DFT results

Within PBEsol, monoclinic Al2BiGaO6 (Pm, no. 6) is found to have a volume of the conventional unit cell (Z = 2) of 225.9 Å³.

Within r2SCAN, CeTmRu (Pnma) is found to have a volume of the conventional unit cell of 292.0 Å³, a number of formula units Z of 4 and a volume per atom of 24.33 Å³.

Within r2SCAN, rutile iron difluoride is found to have a volume of the conventional unit cell of 71.92 Å³, a number of atoms in the cell of 6 and a volume per atom of 11.99 Å³.

FeCo7 (P-6m2) was studied in PBEsol, where its volume of the conventional unit cell (Z = 1) equals 83.45 Å³.